First-principles data

compound & space group & system & functional & remark & Seebeck coefficient at 600 K (doping 1e+18 per cm³) [μV/K] & Seebeck coefficient at 600 K (doping 1e+19 per cm³) [μV/K] & Seebeck coefficient at 600 K (doping 1e+20 per cm³) [μV/K] & Seebeck coefficient at 600 K (doping 1e+21 per cm³) [μV/K] \\
\hline
Sc$_2$O$_2$Te & No. 139 & conduction electrons & r2SCAN + spin-orbit coupling & The undoped crystal's own electrons and holes change the coefficient by 10 μV/K or more up to 10¹⁸ per cm³ at 300 K, up to 10²⁰ at 600 K and up to 10²⁰ at 900 K, and the second set's often at heavier doping and lower temperature too. Those values, of which some even have their sign reversed, hang on the gap, and on giving electrons and holes the same relaxation time. r2SCAN usually makes a gap too narrow. HSE06 gives these bands a gap of 0.55 eV & 253 & 99 & -259 & -95 \\
Ba$_2$HfO$_4$ & No. 139 & conduction electrons & r2SCAN + spin-orbit coupling & - & -529 & -334 & -170 & -90 \\